Formula & Symmetry & Case & Functional & Remark & γ_surf [J m⁻²] \\
\hline
AgCd (110) surface & Pm3̄m, #221 & 14.1 Å film & DFT (LDA) & - & 0.98 \\
Nb₄Ir₅Zn (110) surface & P4/mmm, #123 & 8.1 Å film & r²SCAN+SOC & doubtful: it includes the strain energy of another functional's geometry & 2.70 \\
PdAuIn2 & Fm-3m & (110) surface, 11.7 Å film & MACE-MPA-0 (machine-learned potential) & - & 0.41 \\
Zr₅AgBi₃ (112̄2) surface & P6₃/mcm, #193 & - & DFT-r2SCAN & - & 1.23 \\
Zr5CoSb3 & P63/mcm & (0001) surface & DFT-r2SCAN & - & 1.34 \\
magnesium cyanamide (MgCN₂) & Cmcm, #63 & (001) facet & r²SCAN+rVV10 & - & 1.56 \\
Ba₇CaW₈N₂₄ (100) surface & P1, #1 & - & DFT-r2SCAN & may be polar & 0.84 \\
TaWC₂ (101̄3) surface & P6₃/mmc, #194 & - & DFT-r2SCAN & - & 1.99 \\
Ga₂AlAsTe₃ (110) surface & Cm, #8 & - & DFT-r2SCAN & - & 0.33 \\
Nb₂GaN (101̄0) surface & P6₃/mmc, #194 & 10.8 Å film & HSEsol & doubtful: it includes the strain energy of another functional's geometry & 2.75 \\
Nb₁₀ZnAl₄ (111) surface & P4₂/mnm, #136 & - & DFT-r2SCAN & - & 2.44 \\
NdPd2Ge & Pnma & (201) surface & DFT-r2SCAN & - & 1.18 \\
4H-aluminum nitride (202̄1) surface & P6₃mc, #186 & - & DFT-r2SCAN & may be polar & 3.11 \\
Y₂SnC (101̄0) surface & P6₃/mmc, #194 & 12.4 Å film & PET-OMAD-S (machine-learned potential) & - & 1.20 \\
Hf₃BN₂ (001) surface & Immm, #71 & HfN-terminated, with HfB beneath & DFT-r2SCAN & - & 2.72 \\
Y₃Ge₂ (101) surface & P4/mbm, #127 & 5.5 Å film & AM05 & doubtful: it includes the strain energy of another functional's geometry & 1.55 \\